With r²SCAN, we obtain for monoclinic Mg2As2S4BrCl (Cm, #8) a unit cell volume of 446.7 Å³, a number of formula units Z of 2 and a volume per atom of 22.34 Å³.
Calculations on trigonal SrMg2Br6 (P-31m, #162) with HSE06+D3 yield a unit cell volume of 261.1 Å³, a number of formula units Z of 1 and a volume per atom of 29.01 Å³.
With HSEsol, we obtain for tetragonal Mg8Cd8Zn15PtTe32 (P-4, #81) a unit cell volume of 1955 Å³ and a number of atoms in the cell of 64.
With r²SCAN, we obtain for monoclinic Sr2ScSbO6 a unit cell volume (20 atoms) of 260.6 Å³.
With r²SCAN, we obtain for tetragonal TaSe2 (tantalum diselenide) (P4_2/mnm, #136) a unit cell volume (6 atoms) of 139.4 Å³ and a volume per atom of 23.24 Å³.
With GGA-PBEsol, we obtain for monoclinic Y2Ni8InSnAl4 (C2/m, #12) a unit cell volume (32 atoms) of 487.3 Å³.
With GGA-PBEsol, we obtain for monoclinic IrNiGeSi (Pm, #6) a unit cell volume (Z = 2) of 110.0 Å³.
With GGA-PBE, we obtain for Os2TiSi (Fm-3m) a unit cell volume (16 atoms) of 220.2 Å³.
With r²SCAN, we obtain for rhombohedral MoSi62As (R3m, #160) a unit cell volume (hexagonal axes, 192 atoms) of 3892 Å³.
Calculations on trigonal Co5Pd (P-3m1, #164) with r²SCAN yield a unit cell volume of 69.88 Å³ and a number of atoms in the cell of 6.
Calculations on anatase-type ZrO2 (I41/amd) with PET-OMat-S (machine-learned potential) yield a unit cell volume of 175.1 Å³ and a number of atoms in the cell of 12.
With r²SCAN, we obtain for tetragonal GaPO4 (gallium orthophosphate) (I-4, #82) a unit cell volume of 178.4 Å³ and a number of atoms in the cell of 12.